First-principles data

Zn2Al (space group P-3m1) | DFT-LDA | unit cell volume (Z = 1) 43.17 Å³
lanthanum yttriate (LaYO3) (space group P6/mmm) | r²SCAN | unit-cell volume (Z = 2) 206.0 Å³
Sn3Si11C2 (space group Cm) | GGA-PBE | unit-cell volume 647.8 Å³ | number of formula units Z 2
Y2Ni3Cu (space group P6_3/mmc) | r²SCAN | volume of the unit cell (Z = 2) 185.8 Å³
D022 vanadium trialuminide | DFT-LDA | unit cell volume 112.7 Å³ | number of atoms in the cell 8
Sc6Ta3N7 (space group R-3m) | r²SCAN | volume of the unit cell (hexagonal axes, 48 atoms) 583.2 Å³ | volume per atom 12.15 Å³
trilithium vanadate (Li3VO4) (space group P-43m) | r²SCAN | unit cell volume 83.63 Å³ | number of atoms in the cell 8
Cu2Au2In5Sn3 (space group Fmm2) | MACE-MPA-0 (machine-learned potential) | conventional cell volume 1146 Å³ | number of atoms in the cell 48
Ra2ScAlO5 (space group Imma) | r²SCAN | volume of the conventional unit cell 560.9 Å³ | number of formula units Z 4 | volume per atom 15.58 Å³
CaPt2P4 (space group I4/mmm) | HSE | conventional cell volume (14 atoms) 261.7 Å³
Pb4HgSe5 (space group R-3m) | HSE | unit cell volume (hexagonal axes) 841.1 Å³ | number of formula units Z 3
RbVTeO6 (space group Ima2) | r2SCAN+rVV10 | volume of the conventional unit cell (36 atoms) 499.3 Å³
cubic cadmium difluoride | PBEsol+D3(BJ) | cell volume V (12 atoms) 155.1 Å³
VNbO4 (space group P-4m2) | SevenNet-l3i5 (machine-learned potential) | conventional cell volume 62.24 Å³ | number of formula units Z 1
MgSnO2 (space group Imma) | PBE+D3(BJ) | conventional cell volume 261.7 Å³ | number of atoms in the cell 16
hexagonal barium diiodide | r²SCAN | cell volume V 384.6 Å³ | number of formula units Z 3
distrontium silicate (Sr2SiO4) (space group I4/mmm) | rigid-ion Morse (force field) | unit-cell volume 174.8 Å³ | number of atoms in the cell 14
magnesium tetraphosphide (MgP4) (space group P2_1/c) | HSEsol | cell volume 192.0 Å³ | number of formula units Z 2 | volume per atom 19.20 Å³
Gd2Mg3Tl3 (space group Fmmm) | r²SCAN | volume of the unit cell 804.8 Å³ | number of atoms in the cell 32
FeCo4Si (space group C2/m) | GGA-PBEsol | cell volume V (12 atoms) 126.7 Å³
Co2Pt3Ni3 (space group Cm) | r²SCAN | cell volume 203.4 Å³ | number of formula units Z 2
Sc2FeSi2 (space group C2/m) | MACE-MPA-0 (machine-learned potential) | unit cell volume 322.3 Å³ | number of atoms in the cell 20 | volume per atom 16.12 Å³
PdSn (space group P213) | PET-OMat-S (machine-learned potential) | unit cell volume 154.2 Å³ | number of atoms in the cell 8
Mn4Cr3Ru (space group Pmmm) | GGA-PBEsol (remark: doubtful) | cell volume V (Z = 1) 90.35 Å³
Ga4Bi3N (space group Pm-3m) | GGA-PBEsol | unit cell volume 180.8 Å³ | number of formula units Z 1
LiMnBr4 (space group I-4) | HSE | volume of the conventional unit cell (Z = 2) 411.1 Å³ | volume per atom 34.26 Å³
WMo2Te6 (space group Cm) | r2SCAN+D4 | unit-cell volume 469.3 Å³ | number of formula units Z 2
Rb2PtSe2 (space group Immm) | r2SCAN+rVV10 | volume of the unit cell 287.8 Å³ | number of atoms in the cell 10
PtPoO4 (space group P21/c) | r2SCAN+rVV10 | unit cell volume 287.0 Å³ | number of atoms in the cell 24
ScInGa2N4 (space group Imma) | GGA-PBEsol | unit cell volume (32 atoms) 340.9 Å³
CsCuO (space group Cmcm) | GGA-PBE | unit-cell volume 334.2 Å³ | number of formula units Z 4
Cu2Se (space group Pn-3m) | r²SCAN | cell volume V (6 atoms) 138.7 Å³